First-principles data

compound	space group	case	functional	remark	result
monoclinic HfTe3(001) on top of tetragonal Ba2SnO4(001)	-	-	r2SCAN+rVV10	-	shortest distance across 3.65 Å; interface dipole 1.01 eV
BaSeBr	Immm	-	PET-OMAD-S (machine-learned potential)	-	bulk modulus 23 GPa
junction between β-Al0.5In0.25Ga1.25O3 and β-Al1.25In0.5Ga0.25O3, strained to β-Ga2O3 (−201)	-	-	a dielectric-dependent hybrid+SOC	this method failed a lab check: barrier for holes	hole barrier from the first layer into the second 0.0368 eV
AuAlTe2	I-42d	temperature: 300	Boltzmann equation in r2SCAN	-	mean width of the phonons, as a share of their frequency, at 300 K by the Boltzmann equation in r2SCAN 14.50 %
La2IrPt3Ge4	P-4m2	-	r2SCAN meta-GGA	-	plasma frequency 3.83 eV; rms Fermi velocity 4.30 ×10⁵ m/s; resistivity times mean free path 15.3 ×10⁻¹⁶ Ω m²; lowest plasma frequency 1.88 eV; highest plasma frequency 4.49 eV; resistivity times mean free path along best axis 11.2 ×10⁻¹⁶ Ω m²
Mo2SiP	Pmn21	-	DFT (PBEsol)	-	bulk modulus 222 GPa
C10H9BrCuNS	P-1	-	r2SCAN+rVV10	-	hole mass (at 14° from [011]) 23 m_e
Sr2PtTiO6	I4/m	-	r2SCAN meta-GGA	has imaginary modes	most imaginary phonon frequency -28 cm-1; highest phonon frequency 831 cm-1
HgSnS	P3m1	p-type transport	HSE06+SOC	-	Seebeck coefficient at 300 K (doping 1e+18 per cm³) 522 μV/K; Seebeck coefficient at 300 K (doping 1e+19 per cm³) 324 μV/K; Seebeck coefficient at 300 K (doping 1e+20 per cm³) 135 μV/K; Seebeck coefficient at 300 K (doping 1e+21 per cm³) 27 μV/K
Ca2AlF8	C2/m	-	r2SCAN meta-GGA	-	theoretical least direct gap 0.55 eV
Ba3As2P4O16	C2/c	-	HSE06 hybrid DFT	-	theoretical band gap 6.17 eV
Rb2AuI8	C2/m	-	r2SCAN+rVV10	-	electrons per atom (filled shells, Rb 4p) 6.0; band centre from the Fermi level (filled shells, Rb 4p) -10.38 eV; electrons per atom (filled shells, Au 5d) 9.4; band centre from the Fermi level (filled shells, Au 5d) -4.29 eV; electrons per atom (filled shells, I 5p) 5.2; band centre from the Fermi level (filled shells, I 5p) -1.87 eV
ordered Mg0.5Cd0.25Zn0.25Se	Amm2	-	DFT-LDA	-	hole mass (harmonic mean over directions) 0.364 m_e
stannite Cu2CdSnSe4	-	Cu-on-Sn antisite, at the chemical potential limit most favorable to the defect	r2SCAN with HSE06 band edges	further charges may be stable	formation energy with Fermi level at valence band top (charge -1) 1.56 eV; formation energy with Fermi level at valence band top (charge -2) 2.47 eV
C14H8O3	P21212	-	r2SCAN+rVV10	-	mean electron mass 4.00 m_e
Pb3Bi2Se6	R-3m	-	rVV10	-	volume 30.2 Å³/atom